First-principles data

TiRuAl2 (F-43m); PBEsol; cell volume V (16 atoms) 226.5 Å³; volume per atom 14.15 Å³
InAl2AsSb2 (#119); PET-OMAD-S+D3(BJ) (machine-learned potential); cell volume V 331.4 Å³; number of atoms in the cell 12
Ca2CdNSb (#123); r²SCAN; cell volume 107.6 Å³; number of atoms in the cell 5
NbMnNiAl (#216); r²SCAN; volume of the unit cell 210.8 Å³; number of formula units Z 4
Fe2VF6 (P42/mnm); r2SCAN+U; cell volume (Z = 2) 222.3 Å³
Sn2CAs4 (#41); PET-OMat-S (machine-learned potential); volume of the conventional unit cell 800.9 Å³; number of formula units Z 4
BaBiSe2F (P4/nmm); r²SCAN; unit-cell volume (Z = 2) 272.8 Å³; volume per atom 27.28 Å³
defect chalcopyrite CdAl2Te4 (#82); LDA; unit cell volume 426.7 Å³; number of formula units Z 2; volume per atom 30.48 Å³
Ti3NiS6 (#148); r²SCAN; cell volume (hexagonal axes) 507.5 Å³; number of formula units Z 3
niobium(IV) oxide (#62); r²SCAN; unit-cell volume 152.0 Å³; number of atoms in the cell 12
cubic perovskite potassium lead tribromide; r²SCAN; unit-cell volume 207.4 Å³; number of formula units Z 1
SrPbBrCl3 (#25); r²SCAN; cell volume (6 atoms) 179.2 Å³
TaRh2 (#63); LDA; cell volume V 173.8 Å³; number of atoms in the cell 12
Cd3Te2Cl2 (P42/nmc); r2SCAN+rVV10; unit cell volume 421.7 Å³; number of formula units Z 2
Rb2CuAuCl6 (#139); r2SCAN+rVV10; unit cell volume 511.4 Å³; number of formula units Z 2
ScRu2Pd2Al3 (#160); r²SCAN; volume of the unit cell (hexagonal axes) 343.9 Å³; number of formula units Z 3